compound & symmetry & theory & remark & result & observed \\
\hline
NbPt6Ga & P4/mmm & r2SCAN & - & density 18.04 g/cm³; energy above competing phases 4 meV/atom; cohesive energy 6.03 eV/atom; states at Fermi level 0.22 per eV per atom & - \\
Hf3AsN3 & R3m & r2SCAN & - & density 11.01 g/cm³; energy above competing phases 91 meV/atom; cohesive energy 6.80 eV/atom & - \\
amorphous Sb39Ge21Se40 & - & r2SCAN+rVV10 & a learned potential made the glass & density 5.341 g/cm³; Young's modulus 28.143 GPa; mean coordination 2.917; mean bond length 2.639 Å; formation energy -0.067 eV/atom & - \\
amorphous Al47Mg21Ca20Si12 oxynitride with 15% N & - & r2SCAN+rVV10 & a learned potential made the glass & density 2.900 g/cm³; Young's modulus 113.800 GPa; mean coordination of the cations 4.578; mean bond length 1.991 Å; formation energy -2.853 eV/atom & - \\
Sr2Mg4InGe3 & P-4m2 & r2SCAN & - & density 4.13 g/cm³ & - \\
Sr2Pt2InSi & P4mm & r2SCAN & - & density 7.778 g/cm³; mean distance to the nearest neighbour 2.779 Å; lattice constant a 4.542 Å; lattice constant c 7.331 Å; mean distance from the Pt site to its 2 nearest neighbours 2.478 Å & - \\
Ba2Au4InGa3 & P-4m2 & r2SCAN & - & density 9.73 g/cm³ & - \\
amorphous SiO2-Sc2O3 (molar ratio 89.5:10.5) & - & a learned potential & - & density 2.391 g/cm³; number density 67.716 atoms/nm³; mean coordination of the cations 4.236 & - \\
CaAuOF & R3m & r2SCAN & - & density 6.53 g/cm³; energy above competing phases 260 meV/atom; cohesive energy 4.53 eV/atom & - \\
RuGa2 & Fddd & r2SCAN & - & density 9.51 g/cm³; energy above competing phases -66 meV/atom; cohesive energy 4.43 eV/atom & - \\
SiS & Cmc21 & r2SCAN+D4 & - & density 2.24 g/cm³; energy above competing phases 76 meV/atom & SiS (phase not stated): density = 1.853 g/cm³ (288 K) \\
Ba4Al4SnSi3 & P-6m2 & r2SCAN+rVV10 & - & density 4.14 g/cm³; energy above competing phases 18 meV/atom; cohesive energy 3.98 eV/atom; states at Fermi level 0.45 per eV per atom & - \\
CrMn4Cu2Al5Si6 & P4mm & r2SCAN & - & density 5.38 g/cm³; energy above competing phases 38 meV/atom; cohesive energy 4.15 eV/atom; states at Fermi level 0.21 per eV per atom & - \\
Bi2Cu2InO4Te2 & I4/mmm & r2SCAN+rVV10 & - & density 8.37 g/cm³ & - \\
L10 TiRh & - & r2SCAN & - & density 8.50 g/cm³; energy above competing phases 24 meV/atom; cohesive energy 5.85 eV/atom; states at Fermi level 1.12 per eV per atom & TiRh (phase not stated): density = 8.31 g/cm³ \\
amorphous Co86Zr14 & - & r2SCAN & a learned potential made the glass; some cells are partly ordered & density 8.49 g/cm³ & - \\
Bi4SeS2 & R-3m & rev-vdW-DF2 & - & density 7.97 g/cm³; energy above competing phases 33 meV/atom; states at Fermi level 0.15 per eV per atom & - \\
TiNiGa & P-62m & r2SCAN & - & density 7.18 g/cm³; energy above competing phases -35 meV/atom; cohesive energy 4.64 eV/atom; states at Fermi level 0.54 per eV per atom & - \\
amorphous As39S35Ge26 & - & r2SCAN+rVV10 & a learned potential made the glass & density 3.88 g/cm³ & - \\
CuHg2AlSeS3 & Cm & r2SCAN & - & density 6.096 g/cm³; mean distance to the nearest neighbour 2.366 Å; lattice constant a 7.977 Å; lattice constant b 7.889 Å; lattice constant c 7.012 Å; β of the conventional cell 124.6 ° & - \\
NaAlP2S6 & Fdd2 & r2SCAN & - & density 2.14 g/cm³; energy above competing phases -34 meV/atom; cohesive energy 3.69 eV/atom & - \\
La3BiO3 & P42/mnm & r2SCAN & - & density 7.06 g/cm³; energy above competing phases 17 meV/atom; cohesive energy 6.24 eV/atom & - \\
Sr2Cu2ZrS5 & C2/m & r2SCAN & - & density 4.44 g/cm³; energy above competing phases -40 meV/atom; cohesive energy 4.83 eV/atom & - \\
CaTb2Se4 & Pnma & r2SCAN+rVV10 & - & density 5.99 g/cm³; energy above competing phases 12 meV/atom & - \\